Computed values

AlTa4Te8 (F-43m, no. 216) | SevenNet-l3i5 (machine-learned potential) | volume of the conventional unit cell (Z = 4): 1429 Å³
BrCsGeI2 (Pmmm, no. 47) | PBEsol+D3(BJ) | volume of the conventional unit cell: 177.3 Å³ | number of formula units Z: 1
IrLaP2Ru (I-4m2, no. 119) | HSE06 | volume of the conventional unit cell: 176.9 Å³ | number of atoms in the cell: 10
LiThNF2 (I41/amd) | r2SCAN+rVV10 | volume of the conventional unit cell (Z = 8): 526.4 Å³
GeSi (P-3m1, no. 164) | PBEsol | volume of the conventional unit cell: 169.8 Å³ | number of atoms in the cell: 8
InGa2BP4 (R3m) | GFN1-xTB (tight binding) | volume of the conventional unit cell (hexagonal axes, Z = 3): 495.4 Å³ | volume per atom: 20.64 Å³
Mg2Y (I4/mmm) | OFR2 | volume of the conventional unit cell (Z = 2): 151.3 Å³
BaLaB12 (P4/mmm) | r2SCAN | volume of the conventional unit cell (14 atoms): 148.7 Å³
Co3Ti (R-3m, no. 166) | PBEsol | volume of the conventional unit cell (hexagonal axes): 402.6 Å³ | number of atoms in the cell: 36
BaPb4STe4 (Immm, no. 71) | PET-OMat-S (machine-learned potential) | volume of the conventional unit cell: 704.4 Å³ | number of formula units Z: 2
Ga2S5Si (P21, no. 4) | r2SCAN+rVV10 | volume of the conventional unit cell: 341.6 Å³ | number of formula units Z: 2
SiSe2 (I-42d) | PBEsol | volume of the conventional unit cell (12 atoms): 305.2 Å³
Mn3Rb2Te4 (Ibam, no. 72) | r2SCAN+rVV10 | volume of the conventional unit cell (Z = 4): 1181 Å³
Na2NiSe2 (Cmc21) | r2SCAN | volume of the conventional unit cell (Z = 4): 424.0 Å³
N3Ti2Zr (C2/m, no. 12) | r2SCAN | volume of the conventional unit cell (Z = 4): 251.4 Å³
ScAuIn (P-62m) | PBEsol | volume of the conventional unit cell (Z = 3): 179.2 Å³ | volume per atom: 19.91 Å³
BaGe2Li2Mg2 (R-3m, no. 166) | rev-vdW-DF2 | volume of the conventional unit cell (hexagonal axes, 21 atoms): 475.0 Å³
CuNa5O4 (P4/nmm, no. 129) | r2SCAN | volume of the conventional unit cell: 241.2 Å³ | number of formula units Z: 2
GeRu5 (P2/m, no. 10) | r2SCAN+SOC | volume of the conventional unit cell: 82.69 Å³ | number of formula units Z: 1
Al5InN2P4 (Pm, no. 6) | PBEsol | volume of the conventional unit cell: 209.4 Å³ | number of formula units Z: 1 | volume per atom: 17.45 Å³
Ge5N8Sn (R-3m, no. 166) | rev-vdW-DF2 | volume of the conventional unit cell (hexagonal axes): 462.4 Å³ | number of atoms in the cell: 42
AgAs5CdSi3 (P1, no. 1) | r2SCAN | volume of the conventional unit cell (10 atoms): 229.0 Å³
BeCdSeTe3Zn2 (Cm, no. 8) | SG4 | volume of the conventional unit cell (Z = 2): 420.6 Å³
PdAl3 (Cmcm) | r2SCAN | volume of the conventional unit cell (Z = 4): 268.8 Å³
Ag2Mg2P4Sr3 (P-3m1, no. 164) | HSE06 | volume of the conventional unit cell (Z = 1): 257.1 Å³
fcc Th | PET-MAD-S 1.6 (machine-learned potential) | volume of the conventional unit cell: 122.8 Å³ | number of atoms in the cell: 4
Mo2SSe2Te (P3m1, no. 156) | PBE+D3(BJ) | volume of the conventional unit cell: 120.4 Å³ | number of atoms in the cell: 6
O4PbPt (P21/m, no. 11) | HSE06 | volume of the conventional unit cell (Z = 2): 157.3 Å³ | volume per atom: 13.11 Å³
BiIn3Te4 (I4/mmm, no. 139) | PET-MAD-S 1.6 (machine-learned potential) | volume of the conventional unit cell: 506.6 Å³ | number of formula units Z: 2
CrMoPt6 (P-6m2, no. 187) | r2SCAN+rVV10 | volume of the conventional unit cell (8 atoms): 119.4 Å³ | volume per atom: 14.92 Å³
GaKTe2 (C2/m, no. 12) | PBEsol | volume of the conventional unit cell (8 atoms): 240.5 Å³
Co4IrTi (F-43m, no. 216) | r2SCAN (remark: doubtful) | volume of the conventional unit cell (Z = 4): 290.7 Å³ | volume per atom: 12.11 Å³